Calculated properties

When Cu3MnSe4 (P-43m) is calculated with r2SCAN meta-GGA, the field gradient's asymmetry (Se) is 0.00.
When the (011) surface of Li2Mo3S4 (P1) is calculated with r2SCAN meta-GGA, the surface energy is 0.66 J/m2.